{"formula": "K2CuVS4", "sg": "Fddd, No. 70", "xc": "r²SCAN", "unit cell volume (Z = 8) [Å³]": 1586}
{"formula": "Ni7Ag", "sg": "Fm-3m", "xc": "EAM (force field)", "unit cell volume (32 atoms) [Å³]": 378.7, "volume per atom [Å³]": 11.83}